| Formula | Symmetry | System | Theory | Monochromatic cell efficiency η at 638 nm [%] | Open-circuit voltage under 638 nm laser illumination [V] | I_sc per watt of incident laser power at 638 nm [mA/W] | FF (laser, λ = 638 nm) [%] |
|---|---|---|---|---|---|---|---|
| orthorhombic Cu1 Ga1 S1 Se2 Zn1 | C222 | light: 638, lifetime: 1, gap: HSE06, bands: semilocal | a photovoltaic cell's simulation (drift-diffusion, with HSE06's gap and AMSET on r2SCAN's bands) | 47.7 | 1.19 | 501 | 80 |